Simulation summary

SnGeS3 (P21/c), Ge on Sn's site | r²SCAN+rVV10 with HSE06 band edges | ZPL energy for electron capture by the -1 charge state: 1.18 eV | relaxation energy E_rel (electron capture, initial charge -1): 0.89 eV | mean energy of the phonons coupled to electron capture by a center of charge -1: 20 meV | lower bound on the HR factor for electron capture at charge -1: 43.8 | classical barrier for electron capture by multiphonon emission at a center of charge -1: 0.02 eV